First-principles data

Task: estimate the PBEsol+SOC result for CoPt2 in Immm.
Answer: magnetic moment 0.83 Bohr magnetons per atom

Task: estimate the r2SCAN result for Sr4TiRuO8 in Cmmm.
Answer: magnetic moment 0.14 Bohr magnetons per atom

Q: What does r2SCAN give for V6GaSn in Amm2?
A: The magnetic moment is 0.00 Bohr magnetons per atom.

Q: What does PBEsol give for the (100) face of Ni1 Si1 V1 in Pnma, orthorhombic (slab thickness = 8.9 Å) (remark: doubtful: the cells may be in different spin or electronic states, so their differences needn't come from the stated change)?
A: The magnetic moment is 0.15 Bohr magnetons per atom.

Task: estimate the r²SCAN+U result for Fe3 Li4 Ni3 O16 Sn2 in Cm, monoclinic.
Answer: magnetic moment 0.43 Bohr magnetons per atom

Q: What does r²SCAN+rVV10 give for Cl6 Cs1 Os1 Tl1 in C2, monoclinic?
A: The magnetic moment is 0.00 Bohr magnetons per atom.

Q: What does r²SCAN+U give for Br3 F2 Pu2 in C2/m, monoclinic?
A: The magnetic moment is 1.57 Bohr magnetons per atom.

Q: What does r2SCAN give for Cs1 O6 Pu1 Te1 in Imma, orthorhombic?
A: The magnetic moment is 0.00 Bohr magnetons per atom.

Q: What does r²SCAN+rVV10 give for Ba2 Fe1 Sb1 Se5 in Pnma, orthorhombic?
A: The magnetic moment is 0.00 Bohr magnetons per atom.

Q: What does r²SCAN+SOC give for Ba1 Ir1 O6 Pt1 in P312, trigonal (biaxial ε∥ = +1%, (0001) plane)?
A: The magnetic moment is 0.28 Bohr magnetons per atom.

Q: What does r2SCAN give for S2 Sn1 Ta1 in R3̄m, rhombohedral?
A: The magnetic moment is 0.00 Bohr magnetons per atom.

Task: estimate the r²SCAN+U result for Ba1 F6 V1 in P1̄, triclinic.
Answer: magnetic moment 0.12 Bohr magnetons per atom

Task: estimate the SCAN+rVV10 result for Ba1 Fe1 O5 Sr2 in Immm, orthorhombic (↑↓↑↓ spin stacking of (001) planes) (remark: doubtful).
Answer: magnetic moment 0.00 Bohr magnetons per atom

Task: estimate the r2SCAN result for Ba2 Se5 V2 in Pnma, orthorhombic (remark: the magnetic order is undecided).
Answer: magnetic moment 0.00 Bohr magnetons per atom

Task: estimate the r²SCAN+U result for Co1 Mg6 O8 in Fm3̄m, cubic.
Answer: magnetic moment 0.00 Bohr magnetons per atom

Task: estimate the r²SCAN+U+rVV10 result for Br4 Mn1 Rb2 in P2₁/m, monoclinic.
Answer: magnetic moment 0.00 Bohr magnetons per atom

Task: estimate the r2SCAN result for Al1 Au1 Cu1 Mn1 in F4̄3m, cubic.
Answer: magnetic moment 0.98 Bohr magnetons per atom

Q: What does r2SCAN give for Ca2CoPt3Ge4 in P-4m2?
A: The magnetic moment is 0.00 Bohr magnetons per atom.

Task: estimate the r2SCAN result for Mn2Hg5 in P4/mbm.
Answer: magnetic moment 0.00 Bohr magnetons per atom

Q: What does r²SCAN+rVV10 give for Na2 S4 Se1 in P2₁/c, monoclinic?
A: The magnetic moment is 0.00 Bohr magnetons per atom.

Q: What does r²SCAN+U give for Ba3 Ce2 Cl2 O5 in I4/mmm, tetragonal?
A: The magnetic moment is 0.00 Bohr magnetons per atom.

Task: estimate the r2SCAN result for Ni8 Pt6 Zn1 in P1̄, triclinic.
Answer: magnetic moment 0.54 Bohr magnetons per atom

Task: estimate the r2SCAN result for P4 Ru6 U1 in P6̄m2, hexagonal.
Answer: magnetic moment 0.17 Bohr magnetons per atom

Task: estimate the r²SCAN+rVV10 result for KPuTeCl2 in Cmcm.
Answer: magnetic moment 1.00 Bohr magnetons per atom